First-principles data

| Crystal | Space group | Case | Method | Remark | Result |
|---|---|---|---|---|---|
| KSr3Ta4O12 | P4/mmm | - | DFT (r2SCAN) | - | shear modulus 104 GPa; elastic modulus (E) 266 GPa |
| BaBe2P2 | P-3m1 | - | DFT (PBEsol) | - | theoretical bandgap energy 0.00 eV |
| CuGeAsTe | R3m | - | hybrid DFT (HSE06) | - | V/N 24.6 Å³/atom |
| Ta2IrAu | P4/mmm | - | DFT (r2SCAN) | - | Ta–Ir nearest-neighbor distance 2.78 Å; smallest gold–gold separation d_min 2.85 Å |
| Ca2NbMoO6 | C2/m | - | r²SCAN+U | - | Nb–O nearest-neighbor distance 1.98 Å; Mo–O nearest-neighbor distance 2.09 Å; Ca–O nearest-neighbor distance 2.32 Å |
| TbPaGe2O8 | I-4m2 | - | hybrid DFT (HSE06) | 4f levels left out | theoretical bandgap energy 4.96 eV |
| Gd6MoO12 | R-3 | evaluated at temperature T = 300 K | DFT (r2SCAN) | - | cubic anharmonic force as a percentage of the harmonic force at classical thermal displacements 16; percentage contribution of four-phonon processes to the scattering of heat-carrying phonons 8; coherences' conductivity κ_C as a percentage of total lattice thermal conductivity 14 |
| BiAlTeO6 | P312 | - | hybrid DFT (HSE06) | - | theoretical bandgap energy 3.88 eV |